Computed values

We ran HSE06 on Au2F8Pd (space group P21/c) and found that its calculated direct band gap is 3.39 eV. We ran r2SCAN on Na2CuHgF6 (space group P21/c) and found that its energy above the ground-state hull is 26 meV atom⁻¹, its crystal binding energy relative to isolated atoms is 3.40 eV/atom, its theoretical density is 5.23 g cm⁻³ and its heat of formation with spin-orbit effects included is -2.213 eV/atom.